{"formula": "CuSeO4", "sg": "P21/m", "xc": "r2SCAN meta-GGA", "entropy of lattice vibrations at 50 K [J/(mol K)]": 9.0, "entropy of lattice vibrations at 100 K [J/(mol K)]": 32.4, "entropy of lattice vibrations at 200 K [J/(mol K)]": 80.4, "entropy of lattice vibrations at 298 K [J/(mol K)]": 120.0, "entropy of lattice vibrations at 600 K [J/(mol K)]": 207.0, "entropy of lattice vibrations at 1000 K [J/(mol K)]": 279.0}